- K6EuI8 (space group Fm-3m, cubic): r²SCAN+rVV10 shifted to the HSE06 gap static refractive index n(0) 1.66, high-frequency dielectric constant ε∞ 2.76, index of refraction at 589 nm 1.69, Abbe's number 34, photon energy at which the direct absorption coefficient reaches 1 μm⁻¹ 3.82 eV, calculated excess of the optical onset over the energy gap 0.21 eV
- SrYbF5 (space group C2/c, monoclinic): r²SCAN shifted to the HSE06 gap static refractive index n(0) 1.47, high-frequency dielectric constant ε∞ 2.15, index of refraction at 589 nm 1.47, optical anisotropy Δn in the long-wavelength limit 0.017, optical birefringence at 589 nm 0.017, Abbe's number 160
- spinel ZnAl2Se4: r²SCAN shifted to the HSE06 gap static refractive index n(0) 2.63, high-frequency dielectric constant ε∞ 6.91, index of refraction at 589 nm 2.80, photon energy at which the direct absorption coefficient reaches 1 μm⁻¹ 2.61 eV, calculated excess of the optical onset over the energy gap 0.11 eV, photon energy at which the direct absorption coefficient reaches 10 μm⁻¹ 3.83 eV
- CsDyCdTe3 (space group Cmcm, orthorhombic): r²SCAN+rVV10 shifted to the HSE06 gap static refractive index n(0) 2.54, high-frequency dielectric constant ε∞ 6.43, index of refraction at 589 nm 2.81, optical anisotropy Δn in the long-wavelength limit 0.167, optical birefringence at 589 nm 0.265, photon energy at which the direct absorption coefficient reaches 1 μm⁻¹ 2.34 eV